intermetallic BaMgAg2In (I-4m2, No. 119), (100)-oriented surface, slab thickness = 4.5 Å | HSE06 hybrid DFT | calculated electronic band gap 0.0 eV
CsMgI3 (cesium magnesium iodide) (P63/mmc, No. 194) | HSE06 hybrid DFT | calculated electronic band gap 4.0 eV [lab value: band gap = 4.8 eV (CsNiCl3 type, approximate value)]
PdPtP (Pnma) | r2SCAN meta-GGA | calculated electronic band gap 0.0 eV
CoIrCl6 (cobalt iridium chloride) (P1, No. 1) | HSE06 hybrid DFT | calculated electronic band gap 0.9 eV